At the r2SCAN level, MnLa4OSe6 [P63mc] shows an E(VB) − E(VB−1) in the spin channel of the valence-band maximum of 0.00 eV. At the r2SCAN level, Y3MnS6 [Cmc21] shows an E(VB) − E(VB−1) in the spin channel of the valence-band maximum of 0.01 eV. At the r2SCAN+U+rVV10 level, rubidium manganese bromide (RbMnBr3) [P63cm] shows an E(VB) − E(VB−1) in the spin channel of the valence-band maximum of 0.00 eV. At the r2SCAN level, PuTaO6 [C2/m] shows an E(VB) − E(VB−1) in the spin channel of the valence-band maximum of 0.03 eV. According to r2SCAN+U, the manganese tantalum oxide Mn4Ta2O9 [Cc] has an E(VB) − E(VB−1) in the spin channel of the valence-band maximum of 0.06 eV. According to r2SCAN+U, Cu2NiF6 [C2/c] has an E(VB) − E(VB−1) in the spin channel of the valence-band maximum of 0.02 eV. At the r2SCAN level, ScNpO4 [Cmmm] shows an E(VB) − E(VB−1) in the spin channel of the valence-band maximum of 0.54 eV. At the r2SCAN+rVV10 level, Re2PCl13 [P21/m] shows an E(VB) − E(VB−1) in the spin channel of the valence-band maximum of 0.00 eV. According to r2SCAN, BaEuAg2Te2F2 [P4mm] has an E(VB) − E(VB−1) in the spin channel of the valence-band maximum of 0.00 eV and a separation of the valence-band edges of the two spin channels of 1.28 eV. According to r2SCAN+rVV10, OsRb2BrCl6 [P-1] has an E(VB) − E(VB−1) in the spin channel of the valence-band maximum of 0.04 eV. According to r2SCAN+rVV10, PaSnBr6 [C2/m] has an E(VB) − E(VB−1) in the spin channel of the valence-band maximum of 1.31 eV. At the r2SCAN+U level, MnP3O9 [P-1] shows an E(VB) − E(VB−1) in the spin channel of the valence-band maximum of 0.09 eV. According to r2SCAN, Rb(O2)3 [C2/c] has an E(VB) − E(VB−1) in the spin channel of the valence-band maximum of 0.00 eV. According to r2SCAN+U, potassium tetrafluoroferrate(III) (KFeF4) [Pnma] has an E(VB) − E(VB−1) in the spin channel of the valence-band maximum of 0.00 eV. At the r2SCAN+U level, the sodium cobalt oxide Na3Co5O10 [Cm] shows an E(VB) − E(VB−1) in the spin channel of the valence-band maximum of 0.01 eV. At the r2SCAN level, NpCeN2Te [I4mm] shows an E(VB) − E(VB−1) in the spin channel of the valence-band maximum of 0.15 eV. According to r2SCAN+rVV10, the rubidium calcium plutonium bromide RbCaPuBr6 [P-31c] has an E(VB) − E(VB−1) in the spin channel of the valence-band maximum of 0.00 eV and a separation of the valence-band edges of the two spin channels of 1.86 eV. At the r2SCAN+U level, the iron osmium oxide FeOsO4 [I41md] shows an E(VB) − E(VB−1) in the spin channel of the valence-band maximum of 0.32 eV. According to r2SCAN+U, the sodium nickel palladium oxide Na2NiPd2O6 [C2/m] has an E(VB) − E(VB−1) in the spin channel of the valence-band maximum of 0.17 eV. At the r2SCAN level, the rubidium lithium manganese hydride Rb2LiMnH6 [P-3m1] shows an E(VB) − E(VB−1) in the spin channel of the valence-band maximum of 2.66 eV and a separation of the valence-band edges of the two spin channels of 1.35 eV. According to r2SCAN+U+rVV10, TlGe2VBr8 [P-3] has an E(VB) − E(VB−1) in the spin channel of the valence-band maximum of 0.01 eV. According to r2SCAN+rVV10, C9H8MnO8 [P-1] has an E(VB) − E(VB−1) in the spin channel of the valence-band maximum of 0.21 eV. At the r2SCAN+rVV10 level, the rubidium phosphide Rb5P4 [C2/m] shows an E(VB) − E(VB−1) in the spin channel of the valence-band maximum of 0.55 eV. According to r2SCAN+rVV10, Rb2PuCl5 [Pnma] has an E(VB) − E(VB−1) in the spin channel of the valence-band maximum of 0.00 eV and a separation of the valence-band edges of the two spin channels of 2.11 eV.